Calculated properties

zinc-blende aluminum phosphide (F-43m, #216) was studied in DD-r2SCANH, where its DD-r2SCANH minimum direct gap minus fundamental gap equals 2.08 eV.
Rb₂NiFeSe₄ (Fddd, #70) was studied in r2SCAN+rVV10, where its Ni atomic magnetic moment μ(Ni) equals -1.14 Bohr magnetons, its Fe atomic magnetic moment μ(Fe) equals 3.22 Bohr magnetons and its Se atomic magnetic moment μ(Se) equals -0.03 Bohr magnetons.
SrYScTe4 (P2/m) (at 600 K) was studied in r2SCAN+rVV10, where its a-axis lattice thermal conductivity of a single 100 nm grain equals 1.5 W m-1 K-1, its intragranular κ_lat along the b axis (grain size 100 nm) equals 1.6 W m-1 K-1 and its c-axis κph within one 100 nm crystallite equals 0.98 W m-1 K-1.
Sn₅SeS₄ (C2/m, #12) was studied in HSE06 + spin-orbit coupling, where its lowest principal conductivity over scattering time at 300 K without doping equals 0.59 ×10¹⁸ per Ω m s, its lowest principal conductivity over scattering time at 600 K without doping equals 4.6 ×10¹⁸ per Ω m s and its lowest principal conductivity over scattering time at 900 K without doping equals 11 ×10¹⁸ per Ω m s.
N in place of Ge or Si at the interface of NiSi0.5Ge0.5(10-1) on Si0.5Ge0.5(111) (1.88×10¹⁴ per cm²) was studied in DFT-HSE06 (remark: another sort of site lies lower; a nearly equal site gives another shift; an idealized interface; the same calculation in r2SCAN failed its lab check), where its segregation energy E_seg from the Si₀.₅Ge₀.₅ interior equals -1.79 eV, its segregation energy E_seg from the NiSi₀.₅Ge₀.₅ interior equals -3.31 eV and its E(dopant in NiSi₀.₅Ge₀.₅) − E(dopant in Si₀.₅Ge₀.₅) equals 1.51 eV.
Pm-3m MgAu(110) on P43212 Y2Ge2O7(101) was studied in r2SCAN+rVV10, where its shortest nearest-neighbor distance across the interface equals 1.95 Å and its interfacial dipole equals -0.665 eV.
Within DFT-r2SCAN, CoNiPt₂ (P4/mmm, #123) is found to have a shear modulus of 105 GPa and a Young's modulus of 272 GPa.
Na₂TlBiI₆ (R3, #146) was studied in DFT-r2SCAN, where its calculated widest DOS gap near the Fermi level EF equals 2.505 eV and its calculated occupied-unoccupied gap equals 2.505 eV.
Within DFT-r2SCAN, La₂Ni₄GeSb₃ (P-4m2, #115) is found to have a nearest-neighbour Ni–Ge distance of 2.49 Å, a nearest-neighbour Ni–Sb distance of 2.49 Å and a nearest-neighbour La–Ni distance of 3.33 Å.
Ga2TaAsO8 (Cmmm) (-3.6% biaxial strain in the (010) plane) was studied in DFT-HSE06, where its calculated band gap Eg equals 3.62 eV.
Within HSE06 + spin-orbit coupling, hole-type charge carriers in double perovskite Ba₂ZnMoO₆ is found to have a maximum PF/τ at 300 K of 74 ×10¹⁰ W/(m K² s), a maximum PF/τ at 600 K of 110 ×10¹⁰ W/(m K² s) and a maximum PF/τ at 900 K of 120 ×10¹⁰ W/(m K² s).
RbCoMn₂O₆ (P-31m, #162) (temperature: 300) was studied in r2SCAN+U, where its four-phonon contribution to the total scattering rate of heat-carrying phonons at 300 K (BTE, r2SCAN+U) equals 10.0 % and its phonon mean free path at 50% cumulative lattice thermal conductivity at 300 K (BTE, r2SCAN+U) equals 36.7 nm.
Within DFT-r2SCAN, RbNa₂LiH₄ (Cmcm, #63) is found to have a mean Bader basin volume V_Bader of Rb of 27.6 Å3, a mean Bader basin volume V_Bader of Na of 10.2 Å3, a mean Bader basin volume V_Bader of Li of 3.8 Å3 and a mean Bader basin volume V_Bader of H of 18.2 Å3.
Within DFT-HSE06, Cr₆AlP (Pm-3, #200) is found to have a density of states within about 0.2 eV of the Fermi energy of 0.474 states/eV per atom, a Voigt–Reuss–Hill shear modulus of 161.3 GPa, a Hill-averaged Young's modulus of 403.9 GPa, a c11 of 530.9 GPa, a c12 of 142.2 GPa and a c44 of 142.3 GPa.
SrMnP (P4/nmm, #129) was studied in DFT-PBEsol, where its density of states within about 0.2 eV of the Fermi energy equals 0.646 states/eV per atom, its spin polarization near EF equals -36.06 %, its largest on-site spin moment equals 1.545 Bohr magnetons, its magnetocrystalline anisotropy energy E_MCA (positive favors an easy axis) equals 0.101 meV atom⁻¹, its uniaxial magnetocrystalline anisotropy constant Ku (positive for easy axis) equals 0.755 MJ/m³ and its orbital magnetic moment of the most magnetic element equals 0.022 Bohr magnetons.
yttrium orthoaluminate (YAlO₃) (Pmc2₁, #26) was studied in DFT-r2SCAN, where its hole effective mass along the c axis equals 0.99 m0, its m*h,a equals 2.3 m0 and its effective mass of holes in the b direction equals 2.4 m0.
Within DFT-r2SCAN, MgMnCr₄Se₈ (F-43m, #216) is found to have a Vzz at the Mg nucleus of 0.00 ×10²¹ V/m², a Vzz at the Mn nucleus of 0.00 ×10²¹ V/m², a Vzz at the Cr nucleus of -0.95 ×10²¹ V/m², a chromium electric field gradient (EFG) asymmetry parameter of 0.00, a magnitude of the Cr quadrupole coupling constant of 3.43 MHz and a highest Cr NQR frequency of 1.72 MHz.
Within DFT-r2SCAN, Tb₃Ag₃Ga₈ (Immm, #71) is found to have a Tb 5d orbital occupancy per atom of 2.2, a band center ε_5d − EF of occupied Tb states of -2.83 eV, an Ag 4d orbital occupancy per atom of 9.7, a band center ε_4d − EF of occupied Ag states of -5.62 eV, a Ga 4s orbital occupancy per atom of 1.0 and a band center ε_4s − EF of occupied Ga states of -7.28 eV.
Within DFT-HSE06, Niᵢ in glassy In₄₀O₆₀ (mean over sites) (remark: this method failed its lab check; a learned potential made the glass; only 2 of 6 sites gave a value) is found to have a Hubbard correlation energy U_eff of the center with charge +3 of 1.16 eV.
The (010) surface of InAsSe3 (Cmc21) (ending in Se over Se and As) was studied in r2SCAN+rVV10, where its outward displacement of the outermost Se atoms relative to the slab centre equals -0.01 Å.
Sc₄PtGa₃ (P4/mmm, #123) was studied in DFT-r2SCAN, where its lightness (L*) equals 80, its CIELAB a* equals 0.00, its CIE b* equals 3 and its colour coordinate C* (CIELAB) equals 3.
Within DD-RSH-CAM, Al_Zn in HgZn₃Se₄ (Pmn2₁, #31) (site 2a at 0 0.83 0.49) is found to have a (+/0) donor level above the valence band of 2.19 eV and a (+/0) donor level below the conduction band of 0.01 eV.
Within r2SCAN+rVV10 with HSE06 band edges, rhombohedral GaF₃ (11-20)/monoclinic ZrO₂ (110) is found to have a valence band lineup (GaF₃ measured from ZrO₂) of -2.97 eV and a conduction band lineup (GaF₃ measured from ZrO₂) of -0.409 eV.
a (10-10)-oriented ScMgAu₂Zn₂ surface (P-3m1, #164) (outermost layer AuZn, subsurface ScMg) was studied in DFT-r2SCAN, where its direction-averaged surface stress (tensile positive) equals 0.6 N/m.